DFT results

According to r2SCAN, CaCuGe2O6 [P21/c] (at 300 K) has a 50% thermal conductivity accumulation frequency of 66 1/cm and a 90% thermal conductivity accumulation frequency of 163 1/cm.